Simulation summary

| compound | symmetry | theory | remark | result |
|---|---|---|---|---|
| La2Pd4Cu3 | Cmce | r²SCAN | - | net magnetic moment 0.00 μB/formula unit |
| LaAl2Ge2 | P-3m1, no. 164 | r²SCAN | - | magnetic moment 0.00 μB/formula unit |
| ScZr2Pt | Immm, no. 71 | r²SCAN | - | total magnetic moment 0.00 μB/formula unit |
| EuNiSn3 | I4mm, no. 107 | r²SCAN | another spin order may be lower | magnetic moment 6.91 μB/formula unit |
| LaTiVO6 | Pna21, no. 33 | r²SCAN | - | magnetic moment 0.00 μB per formula unit |
| Cs2SnSe3 | C2/m, no. 12 | HSE | - | magnetic moment 0.00 μB/formula unit |
| Au2CdBi | P4/mmm, no. 123 | r²SCAN | - | net magnetic moment 0.00 μB/formula unit |
| SrVNiAs2 | I-4m2, no. 119 | HSE | other calculations of this phase find no net moment | net moment per formula unit 1.07 μB |
| V2FeNiIr2Al2 | P-4m2, no. 115 | r²SCAN | - | total spin moment per formula unit 1.8 μB |
| MnFeAl | I4mm, no. 107 | r²SCAN | doubtful | total magnetic moment 1.30 μB/formula unit |
| BaCu2SnS4 | P3121, no. 152 | r2SCAN+rVV10 | - | net magnetic moment per formula unit 0.00 μB |
| Ni2CoSb | P4/mmm, no. 123 | r²SCAN | - | magnetic moment 1.95 μB per formula unit |
| MnFe2Co | I4/mmm, no. 139 | GGA-PBEsol | doubtful | total spin moment 1.94 μB/formula unit |
| LiMn5O8 | C2/m, no. 12 | r2SCAN+U | the magnetic order is undecided | net moment per formula unit 10.00 μB |
| BaRu2P2 | I4/mmm, no. 139 | GGA-PBE | - | magnetic moment 0.00 μB per formula unit |
| Ti2Te3S | Pm, no. 6 | r2SCAN+rVV10 | - | net magnetic moment 0.00 μB/formula unit |
| BaMoRuP2 | I-4m2, no. 119 | r²SCAN | - | magnetic moment per formula unit 0.00 μB |
| TiCrIr2B2 | P-62m | r²SCAN | the magnetic order is undecided | net magnetic moment per formula unit 0.70 μB |
| SnCl2 | Fm-3m, no. 225 | r2SCAN+rVV10 | - | total spin moment 0.00 μB per formula unit |
| V2W2Al | C2/m, no. 12 | r²SCAN | - | magnetic moment 0.00 μB per formula unit |
| Ca3AlN3 | P21/c, no. 14 | r²SCAN | - | total magnetic moment 0.00 μB/formula unit |
| CoPd3 | P4/mmm, no. 123 | DFT-LDA | - | net magnetic moment 2.61 μB/formula unit |
| NiAs-type CrTe | P63/mmc | HSE | - | net moment 4.00 μB/formula unit |
| LaCu3Fe4O12 | C2/m, no. 12 | HSE | - | net moment 0.00 μB/formula unit |
| Li4OCl2 | I4/mmm, no. 139 | r²SCAN | - | total magnetic moment 0.00 μB/formula unit |
| SrRuFeB2 | I-4m2, no. 119 | HISS | another spin order may be lower | net moment 2.03 μB per formula unit |
| SrRh2O6 | P-31m, no. 162 | r²SCAN | other calculations of this phase find no net moment | magnetic moment 4.00 μB per formula unit |
| CrTiOCl7 | Fmm2, no. 42 | GGA-PBE | - | total spin moment 1.0 μB/formula unit |
| CrCl2 | P21 | HSE | - | net magnetic moment 0.00 μB per formula unit |
| BiZnO3 | R3, no. 146 | r2SCAN+rVV10 | - | total magnetic moment per formula unit 0.00 μB |
| CrNiB8 | C2/m | GGA-PBEsol | - | net magnetic moment per formula unit 0.20 μB |
| Ta3Co2Pd2 | I4/mmm | r²SCAN | - | net magnetic moment 0.00 μB/formula unit |